DFT results

When Y3Mg (Immm) is calculated with r2SCAN meta-GGA, the energy above the convex hull is 34 meV/atom, the energy of cohesion is 3.54 eV/atom, the Fermi-level density of states is 1.01 per eV per atom, the unrenormalised electronic heat capacity coefficient is 9.52 mJ/(mol K²) and the mass per unit volume is 3.96 g/cm^3.